SevenNet-l3i5 (machine-learned potential) gives Mg2RuPtCu4 in I4/mmm a conventional cell volume of 223.9 Å³ and a number of formula units Z of 2.
DFT-LDA gives Pb2HfTiO6 in I4mm a conventional cell volume of 255.6 Å³ and a number of formula units Z of 2.
HISS predicts that ScPd2Si2 in I4/mmm, #139 has a unit cell volume of 158.4 Å³ and a number of formula units Z of 2.
DFT (PBEsol) predicts that PbMg7S6Se2 in P3m1 has a unit cell volume (Z = 1) of 394.5 Å³.
r2SCAN meta-GGA predicts that CaNb4O6 in P4/mmm has a conventional cell volume of 138.8 Å³ and a number of formula units Z of 1.
B3LYP gives Ca2Sc2O5 in P4/mmm, #123 a volume of the unit cell of 125.2 Å³ and a number of atoms in the cell of 9.
DFT (PBE) gives LiSbS2 in C2/c, #15 a unit cell volume of 340.7 Å³ and a number of formula units Z of 4.
r2SCANh gives Bi2ZrTiO7 in P1, #1 a conventional cell volume of 612.9 Å³, a number of formula units Z of 4 and a volume per atom of 13.93 Å³.
r2SCAN meta-GGA gives Ca4MnTe5 in R-3m, #166 a unit cell volume (hexagonal axes) of 927.9 Å³ and a number of formula units Z of 3.
DFT (PBEsol) gives TaZrMn4 in F-43m a conventional cell volume (24 atoms) of 319.0 Å³.
r2SCAN meta-GGA gives MnRh2Zn6 in C2/m a volume of the conventional unit cell of 247.5 Å³, a number of formula units Z of 2 and a volume per atom of 13.75 Å³.
SevenNet-l3i5 (machine-learned potential) predicts that Lu4CS2 in Cmmm, #65 has a volume of the conventional unit cell (Z = 2) of 299.2 Å³ and a volume per atom of 21.37 Å³.
PET-OMat-S (machine-learned potential) gives beta-niobium hemicarbide a unit cell volume of 128.4 Å³, a number of formula units Z of 3 and a volume per atom of 14.27 Å³.
HSE06 hybrid DFT gives Hg3Zn2S5 in R3m, #160 a unit cell volume (hexagonal axes) of 705.6 Å³ and a number of formula units Z of 3.
OFR2 predicts that tetragonal dimolybdenum nitride has a cell volume of 142.6 Å³ and a number of formula units Z of 4.
DFT (PBEsol) predicts that CuAu2NiIn in P3m1 has a volume of the conventional unit cell (5 atoms) of 84.99 Å³.
vdW-DF2 gives δ-NaAsSe2 a cell volume (64 atoms) of 1855 Å³ and a volume per atom of 28.98 Å³.
r2SCAN meta-GGA gives CaCoCrVSe6 in Cm, #8 a cell volume (Z = 6) of 1367 Å³ and a volume per atom of 22.79 Å³.
r2SCAN meta-GGA predicts that LiLuS2 in I41/amd, #141 has a conventional cell volume of 310.9 Å³, a number of formula units Z of 4 and a volume per atom of 19.43 Å³.
DFT (PBEsol) predicts that HfV3Cd2C2 in P3m1 has a unit cell volume (8 atoms) of 111.7 Å³.
PET-OMAD-S+D3(BJ) (machine-learned potential) predicts that NaSbF6 in Fm-3m has a unit cell volume (Z = 4) of 583.7 Å³.
DFT (PBEsol) gives cubic perovskite lead hafnium oxide a volume of the unit cell (Z = 1) of 69.22 Å³.
r2SCAN+SOC predicts that TiWAl6 in P4/mmm, #123 has a cell volume of 121.1 Å³ and a number of formula units Z of 1.
optB88-vdW predicts that Pb6HgZnS8 in P2/m, #10 has a volume of the conventional unit cell of 432.0 Å³ and a number of formula units Z of 1.